Computed values

At the r²SCAN level, a (21$\bar{1}$)-oriented TaMoB$_{2}$ surface (P2$_{1}$/m) shows a r2SCAN molecular adsorption energy of N$_{2}$ of -0.81 eV. According to r²SCAN, a (100)-oriented B1 ThC surface has a r2SCAN molecular adsorption energy of N$_{2}$ of -0.50 eV. At the r²SCAN level, a (11$\bar{2}$1)-oriented HfCoGa surface (P$\bar{6}$2m) shows a r2SCAN molecular adsorption energy of N$_{2}$ of -1.47 eV.